DFT results

Hf–Y–Si–O–N glass (21.9 at.% Hf, 12.4 at.% Y, 3.4 at.% Si, 48.6 at.% O and 13.7 at.% N) was studied in r²SCAN+rVV10 (remark: a learned potential made the glass; this method failed its lab check; its conductivities tend to be low), where its AF thermal conductivity at 600 K equals 0.929 W m-1 K-1. CaYPtGa [No. 38] was studied in DFT-r2SCAN, where its compression modulus equals 67 GPa. Ba$_{4}$Au$_{4}$BiSb$_{3}$ [No. 215] was studied in DFT-HSE06, where its theoretical bandgap equals 0.0 eV. Y$_{8}$RhGa$_{2}$ [No. 12] was studied in DFT-r2SCAN, where its plasma energy equals 1.78 eV, its rms Fermi velocity ⟨v_F²⟩^(1/2) equals 2.16 ×10⁵ m/s, its figure of merit ρ$_{0λ}$ equals 35.8 ×10⁻¹⁶ Ω m², its minimum unscreened plasma frequency equals 1.61 eV, its largest intraband plasma frequency equals 1.96 eV and its resistivity scaling figure of merit ρλ for the best axis equals 29.8 ×10⁻¹⁶ Ω m². Within DFT-r2SCAN, Y2ZrP3 [I4/mmm] is found to have a frequency of the lowest Γ-point optical mode (negative values denote imaginary frequencies) of 106.4 1/cm. MgSiO$_{3}$ [No. 72] (+3.38% [001]/[010] shear strain) was studied in DFT-PBEsol, where its energy difference ΔE with respect to the unstrained lattice equals 2.299 meV atom⁻¹ and its stress in shear equals 1.555 GPa. A (211)-oriented surface of Co$_{3}$CuN [No. 221] was studied in DFT-r2SCAN, where its γ$_{surf}$ equals 2.1 J/m2. VIr3 on GaAs(001) was studied in r²SCAN with HSE06 band edges (remark: this method failed its lab check), where its electron injection barrier equals 0.67 eV and its hole injection barrier equals 0.56 eV. Within DFT-r2SCAN, Sc$_{2}$WN$_{4}$ [No. 8] is found to have a crystal density of 5.78 g/cc and a cohesive energy of 6.33 eV/atom. Within DFT-HSE06, CsSb(AsO$_{4}$)$_{2}$ [No. 147] is found to have a theoretical min. direct gap of 4.60 eV, a theoretical SOC-corrected band gap of 4.41 eV and a theoretical smallest same-k valence-to-conduction gap with SOC of 4.58 eV. Within a photodiode's simulation (drift-diffusion, with HSE06's gap and AMSET on r²SCAN's bands), GeO$_{2}$ [No. 43] (remark: for evenly absorbed light, since the calculation absorbs none) is found to have a photodiode 3 dB bandwidth of 0.14 GHz and a saturation current density J$_{sat}$ of 15.5 A/cm². TaNbPt14 [P4/mmm] was studied in DFT-r2SCAN, where its DOS at the Fermi level (SOC included) equals 0.85 per eV per atom and its E$_{coh}$ (SOC) equals 5.77 eV/atom. Within DFT-r2SCAN, La$_{4}$Bi$_{2}$O$_{9}$ [No. 1] (remark: signs depend on the cell's orientation) is found to have an electronic term of the EO tensor element r$_{11}$ of -0.86 pm/V, an electronic term of the EO tensor element r$_{22}$ of -0.76 pm/V, an electronic term of the EO tensor element r$_{52}$ of 1.10 pm/V, an electronic term of the EO tensor element r$_{41}$ of 1.10 pm/V, an electronic term of the EO tensor element r$_{21}$ of -0.19 pm/V and an electronic term of the EO tensor element r$_{61}$ of -0.38 pm/V. Cu$_{3}$AlIn$_{2}$Se$_{6}$ [No. 5] was studied in rVV10 (remark: doubtful: the gap is so narrow that the bands may be crossed or inverted), where its theoretical bandgap equals 0.1 eV. Sc$_{Al}$ in wurtzite AlN was studied in DFT-HSE06, where its spin magnetic moment in the 0 charge state equals 0 Bohr magnetons. CaGaIrO$_{6}$ [No. 163] was studied in DFT-r2SCAN, where its rms displacement of O along c at 298 K equals 0.097 Å and its square root of the mean-square displacement (MSD) of O along an axis normal to c at 298 K equals 0.092 Å. corundum-type V$_{2}$O$_{3}$ (uniaxially strained by +2.4% along [0001]) was studied in DFT-PBEsol, where its average DOS within approximately ±0.2 eV of the Fermi level equals 0.325 states/eV per atom and its largest on-site spin moment equals 0.868 Bohr magnetons. In the lab, unstrained V2O3 (R-3c) shows an ordered moment of 1.2 μB (for V). Within DFT-r2SCAN, Ti6ZnSn [Pm-3] is found to have a number of electrons in occupied 3d states per Ti atom of 3.0, a normalized first moment of the occupied Ti 3d projected density of states about E$_{F}$ of -1.28 eV, a number of electrons in occupied 3d states per Zn atom of 9.9, a normalized first moment of the occupied Zn 3d projected density of states about E$_{F}$ of -7.07 eV, a number of electrons in occupied 5s states per Sn atom of 1.3 and a normalized first moment of the occupied Sn 5s projected density of states about E$_{F}$ of -8.51 eV. Within r²SCAN+rVV10, Cs2La2CeSe6 [C2/m] is found to have a C$_{11}$ of 59.3 GPa, a C$_{12}$ of 18.8 GPa, a C$_{13}$ of 15.5 GPa, a C$_{22}$ of 59.5 GPa, a C$_{23}$ of 15.2 GPa and a C$_{33}$ of 41.7 GPa. V$_{K}$ in KCu$_{4}$AsS$_{4}$ [No. 4] (growth conditions most conducive to defect formation) was studied in r²SCAN with HSE06 band edges, where its formation energy ΔE$_{f}$ with the Fermi level at the center of the bandgap equals 0.30 eV. ζ′-Au$_{5}$Sn was studied in DFT-r2SCAN, where its Au–Au nearest-neighbor distance equals 2.92 Å and its minimum gold–tin bond distance d$_{min}$ equals 2.96 Å. Within DFT-r2SCAN, YTa$_{6}$Sn$_{6}$ [No. 191] is found to have a C$_{11}$ of 275 GPa, a C$_{12}$ of 89.2 GPa, a C$_{13}$ of 64.4 GPa, a C$_{33}$ of 260 GPa and a C$_{44}$ of 79.7 GPa. YPtPdIn [F-43m] was studied in DFT-PBEsol (remark: without LO-TO splitting), where its ω$_{max}$(Γ) equals 179 1/cm. ordered W$_{0.5}$Mo$_{0.5}$Se$_{2}$ [No. 187] was studied in HSE06+SOC, where its intrinsic Seebeck coefficient at 600 K with DOS scattering equals 261 uV/K and its intrinsic Seebeck coefficient at 900 K with DOS scattering equals 303 uV/K.